DFT results

According to r2SCAN+U shifted to the HSE06 gap, V4O3F9 (space group P1) has a calculated absorption onset energy minus bandgap of 0.22 eV, a lowest photon energy with direct absorption coefficient α_dir ≥ 10 μm⁻¹ of 2.86 eV, a direct contribution to the absorption coefficient at 589 nm of 0.00 per μm and an ideal solar cell efficiency η (thickness L = 0.5 μm, direct absorption) of 9.8 %. At the DFT-LDA level, the (001) surface of HfCrP (space group Pnma) (14.9 Å film) (remark: doubtful: it includes the strain energy of another functional's geometry) shows a surface formation energy of 2.53 J/m2.